r2SCAN+rVV10 run on amorphous La75Mg25 oxide (remark: a learned potential made the glass; this method failed its lab check; its conductivities tend to be low) finished: Allen–Feldman (AF) thermal conductivity at room temperature = 0.747 W m-1 K-1, thermal diffusivity at room temperature = 0.350 mm²/s
r2SCAN+rVV10 run on a-(HfO₂)₀.₈₉(Lu₂O₃)₀.₀₄₇(SrO)₀.₀₆₃ (remark: a learned potential made the glass; this method failed its lab check; its conductivities tend to be low) finished: Allen–Feldman (AF) thermal conductivity at room temperature = 0.801 W m-1 K-1, thermal diffusivity at room temperature = 0.322 mm²/s
r2SCAN+rVV10 run on a-B₆₂C₉N₂₉ (at.%, ρ = 3.236 g/cm³) (remark: a learned potential made the glass; the glass is under strong stress; this method failed its lab check; its conductivities tend to be low) finished: Allen–Feldman (AF) thermal conductivity at room temperature = 2.35 W m-1 K-1, thermal diffusivity at room temperature = 0.911 mm²/s
r2SCAN+rVV10 run on a-Si₅₉N₃₆C₅ (ρ = 2.618 g/cm³) (remark: a learned potential made the glass; this method failed its lab check; its conductivities tend to be low) finished: Allen–Feldman (AF) thermal conductivity at room temperature = 0.969 W m-1 K-1, thermal diffusivity at room temperature = 0.512 mm²/s
r2SCAN+rVV10 run on a-(Ta₂O₅)₀.₃₉₇(BaO)₀.₂₉(La₂O₃)₀.₁₃(GeO₂)₀.₁₈₃ (remark: a learned potential made the glass; this method failed its lab check; its conductivities tend to be low) finished: Allen–Feldman (AF) thermal conductivity at room temperature = 0.589 W m-1 K-1, thermal diffusivity at room temperature = 0.278 mm²/s
r2SCAN+rVV10 run on amorphous Al51Mg49 oxide (remark: a learned potential made the glass; this method failed its lab check; its conductivities tend to be low) finished: Allen–Feldman (AF) thermal conductivity at room temperature = 1.49 W m-1 K-1, thermal diffusivity at room temperature = 0.592 mm²/s
r2SCAN+rVV10 run on a-Ge₁₅As₂₁Te₆₄ (at.%) (remark: a learned potential made the glass; this method failed its lab check; its conductivities tend to be low) finished: Allen–Feldman (AF) thermal conductivity at room temperature = 0.130 W m-1 K-1, thermal diffusivity at room temperature = 0.109 mm²/s
r2SCAN+rVV10 run on amorphous Pb50Ba35Bi15 oxide (remark: a learned potential made the glass; this method failed its lab check; its conductivities tend to be low) finished: Allen–Feldman (AF) thermal conductivity at room temperature = 0.326 W m-1 K-1, thermal diffusivity at room temperature = 0.200 mm²/s
r2SCAN+rVV10 run on a-Si₀.₇Al₀.₃O₁.₀₂₃N₀.₅₅₁ (remark: a learned potential made the glass; this method failed its lab check; its conductivities tend to be low) finished: Allen–Feldman (AF) thermal conductivity at room temperature = 1.14 W m-1 K-1, thermal diffusivity at room temperature = 0.554 mm²/s
r2SCAN+rVV10 run on a-(SiO₂)₀.₇₀₈(B₂O₃)₀.₁₂₄(ZnO)₀.₁₆₉ (remark: a learned potential made the glass; this method failed its lab check; its conductivities tend to be low) finished: Allen–Feldman (AF) thermal conductivity at room temperature = 0.749 W m-1 K-1, thermal diffusivity at room temperature = 0.423 mm²/s
r2SCAN+rVV10 run on a-As₃₅Te₅₃S₁₂ (at.%) (remark: a learned potential made the glass; this method failed its lab check; its conductivities tend to be low) finished: Allen–Feldman (AF) thermal conductivity at room temperature = 0.131 W m-1 K-1, thermal diffusivity at room temperature = 0.106 mm²/s
r2SCAN+rVV10 run on amorphous Si80Al20 oxynitride with 71% N (remark: a learned potential made the glass; this method failed its lab check; its conductivities tend to be low) finished: Allen–Feldman (AF) thermal conductivity at room temperature = 1.34 W m-1 K-1, thermal diffusivity at room temperature = 0.629 mm²/s
r2SCAN+rVV10 run on amorphous Si33Ge32S35 (remark: a learned potential made the glass; this method failed its lab check; its conductivities tend to be low) finished: Allen–Feldman (AF) thermal conductivity at room temperature = 0.297 W m-1 K-1, thermal diffusivity at room temperature = 0.194 mm²/s
r2SCAN+rVV10 run on amorphous Ge47Sb19Se34 (remark: a learned potential made the glass; this method failed its lab check; its conductivities tend to be low) finished: Allen–Feldman (AF) thermal conductivity at room temperature = 0.191 W m-1 K-1, thermal diffusivity at room temperature = 0.132 mm²/s
r2SCAN+rVV10 run on a-(Al₂O₃)₀.₅₉₁(La₂O₃)₀.₂₂₇(SrO)₀.₁₈₂ (remark: a learned potential made the glass; this method failed its lab check; its conductivities tend to be low) finished: Allen–Feldman (AF) thermal conductivity at room temperature = 0.845 W m-1 K-1, thermal diffusivity at room temperature = 0.391 mm²/s
r2SCAN+rVV10 run on a-(Al₂O₃)₀.₅₆₅(MgO)₀.₃₈₇(Y₂O₃)₀.₀₄₈ (remark: a learned potential made the glass; this method failed its lab check; its conductivities tend to be low) finished: Allen–Feldman (AF) thermal conductivity at room temperature = 1.37 W m-1 K-1, thermal diffusivity at room temperature = 0.555 mm²/s